First-principles data

| compound | space group | functional | result |
|---|---|---|---|
| La$_{3}$Ni$_{8}$Sn | R3m, #160 | r2SCAN meta-GGA | energy above the hull (EAH) 125 meV atom⁻¹; atomisation energy per atom 4.60 eV per atom; total density of states (TDOS) at E$_{F}$ 0.71 per eV per atom; γ$_{bare}$ 20.2 mJ/(mol K²); calculated density 8.84 g/cc; formation energy E$_{f}$ calculated with spin–orbit coupling (SOC) -0.248 eV per atom |
| ScGa$_{2}$ | Cmmm, #65 | r2SCAN meta-GGA | energy above the hull (EAH) 50 meV atom⁻¹; atomisation energy per atom 3.81 eV per atom; total density of states (TDOS) at E$_{F}$ 0.40 per eV per atom; γ$_{bare}$ 2.79 mJ/(mol K²); calculated density 5.78 g/cc |
| La$_{4}$Ir$_{2}$Te | R$\bar{3}$m, #166 | r2SCAN+rVV10 | energy above the hull (EAH) 25 meV atom⁻¹; atomisation energy per atom 5.96 eV per atom; total density of states (TDOS) at E$_{F}$ 0.37 per eV per atom; γ$_{bare}$ 6.02 mJ/(mol K²); calculated density 8.09 g/cc; formation energy E$_{f}$ calculated with spin–orbit coupling (SOC) -0.985 eV per atom |
| Cu$_{2}$Cr$_{3}$TiSe$_{8}$ | R$\bar{3}$m, #166 | r2SCAN meta-GGA | energy above the hull (EAH) 2 meV atom⁻¹; atomisation energy per atom 3.90 eV per atom; total density of states (TDOS) at E$_{F}$ 0.31 per eV per atom; γ$_{bare}$ 10.2 mJ/(mol K²); calculated density 5.64 g/cc |